| Compound | Symmetry | System | Theory | Result |
|---|---|---|---|---|
| SrBi₂Te₄ | R3̄m | - | AMSET without the carriers' screening of phonons (r²SCAN's bands fitted to HSE06's, with spin-orbit coupling) | polar optical phonon (POP) fraction of intrinsic electron scattering at 900 K 95 %; n-type power factor anisotropy at 900 K (AMSET, best-axis peak over worst-axis value at the same doping) 11.2; AMSET power factor at 900 K and optimal electron doping along the most favourable axis 14.7 μW/(cm K²); electrical conductivity at an electron concentration of 10¹⁹ cm⁻³ and 900 K (AMSET) 144 S/cm; μn from AMSET at 900 K and 10¹⁹ electrons/cm³ 39 cm²/(V s) |
| AgZn2GaTe4 | I-42m | temperature: 900, bands: hse06, carriers: electrons, doping: 19 | AMSET without the carriers' screening of phonons (r²SCAN's bands fitted to HSE06's, with spin-orbit coupling) | polar optical phonon (POP) fraction of intrinsic electron scattering at 900 K 89 %; 1/τ_POP (electrons, pure crystal, 900 K) 57.6 per ps; electrical conductivity at an electron concentration of 10¹⁹ cm⁻³ and 900 K (AMSET) 182 S/cm; Seebeck coefficient calculated with AMSET at 900 K and an electron concentration of 10¹⁹ cm⁻³ -187 μV K⁻¹ |